Calculated properties

1. tetragonal Ti2La3N6 [No. 139]: DFT-r2SCAN cell volume V (Z = 2) 320.1 Å³
2. Al5As2P3 [R3m]: DFT (LDA) unit cell volume (hexagonal axes) 631.8 Å³, number of atoms in the cell 30, volume per atom 21.06 Å³
3. orthorhombic SnSe2 [No. 62]: r²SCAN+rVV10 unit cell volume 944.3 Å³, number of atoms in the cell 36
4. tetragonal MoBeO4 [No. 82]: DFT-r2SCAN volume of the unit cell (12 atoms) 229.0 Å³
5. alpha-ZnP2O6: DFT-HSE06 unit cell volume 417.2 Å³, number of atoms in the cell 36, volume per atom 11.59 Å³
6. monoclinic V15Zn24BiO64 [No. 8]: DFT-r2SCAN unit cell volume 2325 Å³, number of atoms in the cell 208, volume per atom 11.18 Å³
7. YScSi4CN6 [P63mc]: DFT-r2SCAN unit-cell volume 292.5 Å³, number of formula units Z 2
8. orthorhombic Co2Ca2BSi [No. 71]: DFT-r2SCAN unit-cell volume 212.2 Å³, number of atoms in the cell 12
9. orthorhombic PdCdCs4Te4 [No. 72]: r²SCAN+rVV10 unit cell volume 1756 Å³, number of atoms in the cell 40
10. monoclinic PbTi4SiN2 [No. 10]: TM volume of the unit cell (8 atoms) 110.0 Å³
11. LaCuSnS3 [P21/m]: DFT-PBEsol unit cell volume 273.3 Å³, number of formula units Z 2
12. tetragonal AlCu4Li2Si [No. 123]: DFT-r2SCAN cell volume V 95.84 Å³, number of atoms in the cell 8